{"compound": "orthorhombic TiAgIn", "space_group": "#63", "method": "DFT-r2SCAN", "energy above the hull (EAH) [meV/atom]": 64, "cohesive energy [eV per atom]": 3.43, "DOS at E_F [per eV per atom]": 0.35, "Sommerfeld constant without mass enhancement [mJ/(mol K²)]": 2.49, "density [g/cc]": 8.11}
{"compound": "monoclinic LiBa2Fe2N3", "space_group": "#15", "method": "DFT-r2SCAN", "C_V at 50 K [J/(mol K)]": 42.4, "C_V at 100 K [J/(mol K)]": 87.2, "C_V at 200 K [J/(mol K)]": 139.2, "C_V at 298 K [J/(mol K)]": 164.8, "C_V at 600 K [J/(mol K)]": 188.8, "C_V at 1000 K [J/(mol K)]": 196.0}
{"compound": "CoPd4In5", "space_group": "P4/mmm", "method": "PBEsol+DMFT", "electronic specific heat coefficient [mJ/(mol K²)]": 18.59}
{"compound": "orthorhombic Ca2Pt2Sn", "space_group": "#71", "method": "DFT-r2SCAN", "energy above the hull (EAH) [meV/atom]": 29, "cohesive energy [eV per atom]": 4.75, "DOS at E_F [per eV per atom]": 0.47, "Sommerfeld constant without mass enhancement [mJ/(mol K²)]": 5.60, "density [g/cc]": 8.66, "ΔH_f (incl. SOC) [eV per atom]": -0.966}
{"compound": "triclinic Hf2Nb2SeS3Te4", "space_group": "#1", "method": "PBEsol+DMFT", "electronic specific heat coefficient [mJ/(mol K²)]": 16.78}
{"compound": "cubic AgAl5O8", "space_group": "#216", "method": "r2SCAN+rVV10, harmonic", "r2SCAN ratio of the top to the bottom of the first phonon gap (1 if gapless)": 1.02, "vibrational zero-point energy at the r²SCAN level [meV/atom]": 83.2, "vib. entropy (298 K, r2SCAN) [J/(mol K)]": 203}
{"compound": "Co5Ni4", "space_group": "I4/mmm", "system": "+1.5% shear strain between [001] and [110]", "method": "PBEsol+DMFT", "electronic specific heat coefficient [mJ/(mol K²)]": 194.40}
{"compound": "monoclinic Ba2Pt3IrO12", "space_group": "#12", "method": "DFT-r2SCAN", "energy above the hull (EAH) [meV/atom]": 46, "cohesive energy [eV per atom]": 4.68, "DOS at E_F [per eV per atom]": 0.26, "Sommerfeld constant without mass enhancement [mJ/(mol K²)]": 11.0, "density [g/cc]": 8.40, "ΔH_f (incl. SOC) [eV per atom]": -1.243}
{"compound": "hexagonal CaNiAsH2", "space_group": "#194", "method": "DFT-r2SCAN", "energy above the hull (EAH) [meV/atom]": 0.0, "cohesive energy [eV per atom]": 3.47, "DOS at E_F [per eV per atom]": 0.20, "Sommerfeld constant without mass enhancement [mJ/(mol K²)]": 2.40, "density [g/cc]": 4.89}
{"compound": "triclinic Gd2Cu(SO4)2(TeO3)2", "space_group": "#2", "method": "r2SCAN+U, quasi-harmonic to first order, at constant pressure, with the electrons' part, if any", "isobaric heat capacity Cp at 300 K from r2SCAN with a Hubbard U correction [J/(mol K)]": 378}
{"compound": "AuCoTe2", "space_group": "P63/mmc", "method": "PBEsol+DMFT", "electronic specific heat coefficient [mJ/(mol K²)]": 5.188}
{"compound": "quadruple perovskite TmCu3Fe4O12", "space_group": "Im-3", "method": "r2SCAN+U", "C_V at 50 K [J/(mol K)]": 50, "C_V at 100 K [J/(mol K)]": 144, "C_V at 200 K [J/(mol K)]": 296, "C_V at 298 K [J/(mol K)]": 380, "C_V at 600 K [J/(mol K)]": 462, "C_V at 1000 K [J/(mol K)]": 486}
{"compound": "Sc2O2Se", "space_group": "P63/mmc", "method": "DFT-r2SCAN", "C_V at 50 K [J/(mol K)]": 12.0, "C_V at 100 K [J/(mol K)]": 42.5, "C_V at 200 K [J/(mol K)]": 84.0, "C_V at 298 K [J/(mol K)]": 102.5, "C_V at 600 K [J/(mol K)]": 118.5, "C_V at 1000 K [J/(mol K)]": 122.5}
{"compound": "LaEuPt2Ge4", "space_group": "Amm2", "method": "DFT-r2SCAN", "energy above the hull (EAH) [meV/atom]": 0.0, "cohesive energy [eV per atom]": 5.05, "DOS at E_F [per eV per atom]": 0.54, "Sommerfeld constant without mass enhancement [mJ/(mol K²)]": 10.24, "density [g/cc]": 9.59, "ΔH_f (incl. SOC) [eV per atom]": -0.925}
{"compound": "tetragonal TiWCr", "space_group": "#107", "method": "DFT-r2SCAN", "energy above the hull (EAH) [meV/atom]": 122, "cohesive energy [eV per atom]": 5.29, "DOS at E_F [per eV per atom]": 0.96, "Sommerfeld constant without mass enhancement [mJ/(mol K²)]": 6.81, "density [g/cc]": 10.84, "ΔH_f (incl. SOC) [eV per atom]": 0.094}
{"compound": "tetragonal Cr2FeIr9", "space_group": "#123", "method": "DFT-r2SCAN", "energy above the hull (EAH) [meV/atom]": 18, "cohesive energy [eV per atom]": 6.50, "DOS at E_F [per eV per atom]": 0.74, "Sommerfeld constant without mass enhancement [mJ/(mol K²)]": 21.0, "density [g/cc]": 18.99, "ΔH_f (incl. SOC) [eV per atom]": -0.191}